Calculated properties

Within r2SCAN, phosphorus replacing silicon at the interface between NiSi2(110) and Si(110) (1.59 x 10^14 cm^-2) (remark: a nearly equal site gives another shift; an idealized interface; this method failed its lab check) is found to have a relative energy E_rel on an interior Si lattice site (main interface site taken as zero) of 0.52 eV, an E(Si site, 5th atomic layer of Si) − E(main interface site) of 0.44 eV, a dopant energy on the Si lattice site in the third Si atomic layer from the interface, relative to the primary interface site of 0.28 eV, an energy at the substitutional site in the second Si atomic layer relative to the main interface site of 0.00 eV, a relative energy E_rel on a lattice site in the 1st atomic plane of Si (main interface site taken as zero) of 0.09 eV and an E(Si site, bulk NiSi2) − E(main interface site) of 0.81 eV. Within r²SCAN+U, Fe3O2F4 (No. 1) is found to have a Curie point Tc of 242 K, a mean-field critical temperature of 534 K, a Weiss constant θ of -671 K and a magnon energy bandwidth of 79 meV. The point defect V_F in AgSbF6 (No. 206) was studied in DD-RSH-CAM, where its (0/+) CTL above the VBM equals 4.44 eV, its (0/+) CTL below the CBM equals 2.90 eV, its (-/0) CTL above the VBM equals 4.77 eV and its (-/0) CTL below the CBM equals 2.57 eV. Within r²SCAN+rVV10, P-6m2 NbN(10-10) on Pnma SrHfO3(010) (remark: this method failed a lab check: work of separation) is found to have an ideal work of separation (W_sep) of 1.92 J m-2. Within SevenNet-0 (machine-learned potential), Cu2AuGeTe4 (No. 1) is found to have a ΔHf of -0.14 eV/atom. Within r2SCAN, Au3Pd6Ni2 (No. 2) is found to have a density of states at the Fermi level with spin-orbit coupling of 0.60 per eV per atom. Mg3CdWO6 (R3m) was studied in LDA (remark: doubtful: it includes the strain energy of another functional's geometry), where its ΔHf equals -2.16 eV/atom. Sr3ZnAl (Cmcm) was studied in r²SCAN+rVV10, where its unscreened free-carrier plasma energy ħω_p equals 2.64 eV, its lowest of the three principal unscreened plasma energies equals 2.57 eV, its lowest plasmon energy equals 9.35 eV, its −ε1/ε2 at 633 nm equals 0.78, its fraction of incident sunlight absorbed by an opaque specimen equals 37 % and its fraction of daylight transmitted by a 10-nm-thick film equals 45 %. Within PBEsol, Ge5C3 (Cm) (+2% biaxial strain in the (001) plane) is found to have a near-Fermi-level density of states (DOS, window half-width ≈ 0.2 eV) of 0.120 states/eV per atom. Within HSE06, W2RuN3 (No. 8) (cell parameters taken from TiW2N3) is found to have a near-Fermi-level density of states (DOS, window half-width ≈ 0.2 eV) of 0.330 states/eV per atom. La3S5 (No. 193) was studied in r2SCAN, where its optical dielectric constant (real part, 633 nm) equals 6.2 and its imaginary permittivity ε″ at 633 nm equals 0.37. The point defect Si_P in In4AsP3 (No. 215) was studied in r²SCAN+rVV10 with HSE06 band edges, where its N_unpaired (q = 0) equals 1 and its N_unpaired (q = -1) equals 0.00. AlB2-type VB2 was studied in HSE12s, where its near-Fermi-level density of states (DOS, window half-width ≈ 0.2 eV) equals 0.301 states/eV per atom and its average Fermi velocity equals 6.171 10⁵ m/s. Within r2SCAN, Co12YB6 (No. 166) is found to have an average Bader charge of Y of 1.86 e, an average Bader charge of Co of 0.04 e and an average Bader charge of B of -0.38 e. MnBaF4 (No. 36) was studied in PBEsol+U, where its high-frequency dielectric constant equals 2.49, its vibrational part of the static dielectric constant equals 9.11, its real part of the refractive index equals 1.58, its birefringence δ equals 0.038, its sub-bandgap reflectance equals 0.050 and its high-frequency polarizability α∞ equals 7.54 Å³ per formula unit. Experimentally, it has a refractive index of 1.505 (at 589 nm, greatest principal value). Within evGW@r²SCAN, Ti2CaBaO6 (No. 25) (+2.4% biaxial strain parallel to (100)) is found to have a calculated energy band gap of 5.48 eV.